Calculated properties

formula & space group & case & theory & remark & result & expt. \\
\hline
TiV$_{3}$(PO$_{4}$)$_{6}$ & No. 146 & - & r2SCAN+U & - & mass density 2.94 g/cm^3 & - \\
amorphous Se-As-In (29 at.% As and 17 at.% In, balance Se) & - & - & r2SCAN+rVV10 & a learned potential made the glass & ρ 4.943 g/cm^3; tensile modulus 23.375 GPa; ⟨CN⟩ 3.053; average bond distance 2.582 Å; formation energy -0.250 eV per atom & - \\
rubidium cesium phosphide RbCs$_{2}$P & No. 225 & - & r2SCAN & - & mass density 3.981 g/cm^3; average nearest-neighbour interatomic distance 3.727 Å; a 8.608 Å; mean bond length between the Cs site and its 8 nearest neighbours 3.727 Å & - \\
La$_{2}$Cu$_{4}$InSn$_{3}$ intermetallic & No. 115 & - & r2SCAN & - & mass density 7.79 g/cm^3 & - \\
GdLu5N6 & C2/m & - & PBEsol & - & mass density 11.60 g/cm^3; average nearest-neighbour interatomic distance 2.344 Å; a 5.807 Å; unit-cell edge length b 10.06 Å; c 5.805 Å; lattice parameter β (conventional cell) 109.5 deg & - \\
amorphous Al57Si34Sc9 oxide & - & - & a learned potential & - & ρ 2.725 g/cm^3; atomic density (N) 78.664 atoms/nm³; mean cation coordination number 4.364 & - \\
gamma′-Fe4N & Pm-3m & - & r2SCAN & - & mass density 7.24 g/cm^3; energy relative to competing phases 21 meV atom⁻¹; atomization energy per atom 4.75 eV per atom; DOS at E$_{F}$ 0.48 per eV per atom & density 7212 kg/m³ (E2_1 cubic) \\
barium tin ruthenium oxide BaSnRuO$_{5}$ & No. 160 & - & r2SCAN & - & mass density 7.08 g/cm^3; energy relative to competing phases 63 meV atom⁻¹; atomization energy per atom 5.15 eV per atom; DOS at E$_{F}$ 0.15 per eV per atom & - \\
rhenium iridium boride ReIrB & No. 186 & - & r2SCAN & - & mass density 18.15 g/cm^3; energy relative to competing phases 140 meV atom⁻¹; atomization energy per atom 7.17 eV per atom; DOS at E$_{F}$ 0.41 per eV per atom & - \\
Sr$_{2}$MgAl intermetallic & No. 160 & - & r2SCAN & - & mass density 2.362 g/cm^3; average nearest-neighbour interatomic distance 3.164 Å; a 4.916 Å; c 22.83 Å; mean bond length between the Al site and its 3 nearest neighbours 2.838 Å & - \\
barium magnesium bismuth antimonide Ba$_{3}$Mg$_{6}$Bi$_{5}$Sb & No. 164 & - & r2SCAN & - & mass density 5.61 g/cm^3; energy relative to competing phases 1 meV atom⁻¹; atomization energy per atom 2.85 eV per atom & - \\
amorphous Fe78P22 & - & - & r2SCAN & a learned potential made the glass & ρ 7.092 g/cm^3; ⟨CN⟩ 12.24; average bond distance 2.563 Å; formation energy -0.128 eV per atom & - \\
InAlSnO4 & C2/m & - & r2SCAN & - & mass density 5.48 g/cm^3; energy relative to competing phases 60 meV atom⁻¹; atomization energy per atom 5.13 eV per atom & - \\
ZrPdAu$_{2}$ intermetallic & No. 59 & - & r2SCAN & - & mass density 14.04 g/cm^3; energy relative to competing phases -17 meV atom⁻¹; atomization energy per atom 4.82 eV per atom; DOS at E$_{F}$ 0.43 per eV per atom & - \\
amorphous S-As-Ag (33 at.% As and 17 at.% Ag, balance S) & - & - & r2SCAN+rVV10 & a learned potential made the glass & ρ 4.26 g/cm^3 & - \\
amorphous gallium lanthanum tellurium oxide (Ga$_{0.23}$La$_{0.22}$Te$_{0.55}$O$_{1.775}$) & - & - & r2SCAN+rVV10 & a learned potential made the glass & ρ 5.53 g/cm^3 & - \\
titanium vanadium arsenide TiV$_{4}$As$_{3}$ & No. 62 & - & PBEsol & - & mass density 7.04 g/cm^3; energy relative to competing phases 58 meV atom⁻¹; DOS at E$_{F}$ 0.67 per eV per atom & - \\
amorphous As28Sb11Ge6Se43.5Te11.6 & - & - & a learned potential & - & ρ 4.672 g/cm^3; atomic density (N) 32.056 atoms/nm³; ⟨r⟩ 2.565 & - \\
MnPd3Cd2 & P2/m & - & r2SCAN & - & mass density 10.19 g/cm^3; energy relative to competing phases 28 meV atom⁻¹; atomization energy per atom 3.41 eV per atom; DOS at E$_{F}$ 0.26 per eV per atom & - \\
potassium iron fluoride KFeF$_{6}$ & No. 148 & - & PBEsol & - & mass density 3.110 g/cm^3; average nearest-neighbour interatomic distance 1.908 Å; a 7.380 Å; c 7.094 Å; mean bond length between the Fe site and its 6 nearest neighbours 1.772 Å & - \\
Co$_{4}$PdPtNi$_{6}$ intermetallic & No. 156 & superlattice, 1/1 stacking & PBEsol & - & mass density 10.84 g/cm^3; average nearest-neighbour interatomic distance 2.457 Å; a 2.541 Å; c 24.37 Å; average nearest-neighbor distance around Pt (CN = 12) 2.586 Å; average nearest-neighbor distance around Pd (CN = 12) 2.578 Å & - \\
lanthanum indium oxide La$_{6}$In$_{2}$O & No. 225 & - & PBEsol & - & mass density 7.02 g/cm^3; energy relative to competing phases 103 meV atom⁻¹; DOS at E$_{F}$ 0.94 per eV per atom & - \\
Ca$_{2}$Zn$_{7}$Ga intermetallic & No. 115 & - & r2SCAN & - & mass density 5.43 g/cm^3; energy relative to competing phases 33 meV atom⁻¹; atomization energy per atom 2.02 eV per atom; DOS at E$_{F}$ 0.39 per eV per atom & - \\
Ag$_{2}$ZnSiTe$_{4}$ & No. 121 & - & r2SCAN+rVV10 & - & mass density 5.78 g/cm^3; energy relative to competing phases 34 meV atom⁻¹; atomization energy per atom 3.02 eV per atom & - \\